DFT results

According to PET-MAD-S 1.6+D3(BJ) (machine-learned potential), tetragonal Cu2SrTe2 (space group I4/mmm, tetragonal) has a cell volume of 237.3 Å³ and a number of atoms in the cell of 10.